Simulation summary

compound	space group	case	functional	remark	result
In6TeSe2S3	P3m1	-3% uniaxial strain along [11-20]	HSE06+D3	-	calculated smallest direct gap 0.522 eV; energy relative to the unstrained cell 5.535 meV/atom; uniaxial stress, positive in tension -2.067 GPa
CuAuTeSe3	P21/m	-	r²SCAN	-	bulk over shear modulus 1.61; longitudinal sound speed 3.00 km/s; transverse sound speed 1.75 km/s; mean sound speed 1.94 km/s; Debye temperature 199 K; minimum lattice thermal conductivity 0.43 W/(m K)
ordered TiGe₀.₁₂₅Si₀.₈₇₅	P1̄	-	r²SCAN	-	formation energy -0.8 eV per atom
La3Mg2Pd3In	Amm2	-	r²SCAN	metallic, and in good metals electrons carry most of the heat	bulk over shear modulus 2.79; longitudinal sound speed 3.82 km/s; transverse sound speed 1.88 km/s; mean sound speed 2.11 km/s; Debye temperature 217 K; minimum lattice thermal conductivity 0.50 W/(m K)
CsRbAuBi	Ama2	-	GGA-PBEsol	doubtful	static dielectric constant 14
K₂Zn₄Mn₂Si₄O₁₅	Imm2	300 K	r2SCAN+U	-	lattice thermal conductivity 1.3 W/(m K); isotopically pure lattice thermal conductivity 1.3 W/(m K); lattice thermal conductivity in 100 nm grains 1.1 W/(m K); lattice thermal diffusivity 0.59 mm²/s; isochoric heat capacity 2.19 MJ/(m³ K); heat capacity weighted anharmonic linewidth percent of frequency 8.0
amorphous Hf80Zr11Al9 oxide	-	-	r2SCAN+rVV10	a learned potential made the glass	density 8.696 g/cm³; Young's modulus 155.504 GPa; mean coordination of the cations 6.361; mean bond length 2.092 Å; formation energy -3.686 eV/atom
Y12InGa6	Im-3	-	r²SCAN	-	permittivity at 633 nm (ε1) -1.0; permittivity at 633 nm (ε2) 24